Calculated properties

When GdOI [Pmmn] is calculated with PBE, the maximum on-site magnetic moment is 6.79 μB, the magnetic polarization J is 0.00 T and the energy advantage of parallel spin alignment over the best alternative arrangement is -8 meV per magnetic atom.

When orthorhombic CrNi3B4 [Cmc2_1] is calculated with r2SCAN, the maximum on-site magnetic moment is 1.49 μB, the magnetic polarization J is 0.32 T, the Fermi-level spin polarization magnitude is 3 % and the energy advantage of parallel spin alignment over the best alternative arrangement is 15 meV per magnetic atom.

When trigonal WTcCl6 [P-31m] is calculated with r²SCAN+U+rVV10, the maximum on-site magnetic moment is 1.87 μB, the magnetic polarization J is 0.00 T and the energy advantage of parallel spin alignment over the best alternative arrangement is -55 meV per magnetic atom.

We ran r²SCAN+rVV10 on hexagonal Cs3MnS4 [P-6] and found that its maximum on-site magnetic moment is 2.96 μB, its magnetic polarization J is 0.00 T and its energy advantage of parallel spin alignment over the best alternative arrangement is -53 meV per magnetic atom.

We ran r²SCAN+U+rVV10 on monoclinic Co2TeO6 [C2/m] and found that its maximum on-site magnetic moment is 2.95 μB, its magnetic polarization J is 0.00 T and its energy advantage of parallel spin alignment over the best alternative arrangement is -172.3 meV per magnetic atom.

We ran r2SCAN on Li2NiF4 [P2] (remark: the magnetic order is undecided) and found that its maximum on-site magnetic moment is 1.71 μB, its magnetic polarization J is 0.20 T and its energy advantage of parallel spin alignment over the best alternative arrangement is -16 meV per magnetic atom.

When trigonal SrMn2P2 [P-3m1] is calculated with r²SCAN+rVV10, the maximum on-site magnetic moment is 3.85 μB, the magnetic polarization J is 0.00 T and the energy advantage of parallel spin alignment over the best alternative arrangement is -388 meV per magnetic atom.

We ran r²SCAN+rVV10 on orthorhombic MnCrTe2I [Pnma] and found that its maximum on-site magnetic moment is 4.40 μB, its magnetic polarization J is 0.00 T and its energy advantage of parallel spin alignment over the best alternative arrangement is -7 meV per magnetic atom.

When monoclinic CdVBr4 [P2/m] is calculated with r2SCAN, the maximum on-site magnetic moment is 2.57 μB, the magnetic polarization J is 0.00 T and the energy advantage of parallel spin alignment over the best alternative arrangement is -4 meV per magnetic atom.

We ran r2SCAN on tetragonal MnFeGe [P4/nmm] and found that its maximum on-site magnetic moment is 3.27 μB, its magnetic polarization J is 1.57 T, its Fermi-level spin polarization magnitude is 15 % and its energy advantage of parallel spin alignment over the best alternative arrangement is 11 meV per magnetic atom.

When hexagonal TlVI3 [P6_3/mmc] is calculated with r²SCAN+U+rVV10, the maximum on-site magnetic moment is 2.64 μB, the magnetic polarization J is 0.00 T and the energy advantage of parallel spin alignment over the best alternative arrangement is -72 meV per magnetic atom.

When orthorhombic RbK7ZnSn [Pbcm] is calculated with r2SCAN, the maximum on-site magnetic moment is 0.03 μB.